{"compound": "Cs2LiAuCl6", "space_group": "I4/mmm", "method": "r2SCAN+rVV10 shifted to the HSE06 gap", "calculated absorption onset energy minus bandgap [eV]": 0.19, "direct absorption onset at α = 10 μm⁻¹ [eV]": 2.57, "direct contribution to the absorption coefficient at 589 nm [per μm]": 0.00, "ideal solar cell efficiency for a 0.5 μm thick absorber with direct absorption only [%]": 11.2}